DFT results

HgCd4S5 (R3m) by AMSET without the carriers' screening of phonons (r²SCAN's bands fitted to HSE06's, with spin-orbit coupling) → share of polar phonons in the pure crystal's scattering of holes at 600 K 91 %, ratio of the best axis's peak power factor with holes at 600 K by AMSET to the worst axis's at that doping 2.2, peak power factor with holes at 600 K by AMSET along the best axis 5.9 μW/(cm K²), conductivity with 10¹⁹ holes per cm³ at 600 K by AMSET 7 S/cm, mobility with 10¹⁹ holes per cm³ at 600 K by AMSET 4 cm²/(V s)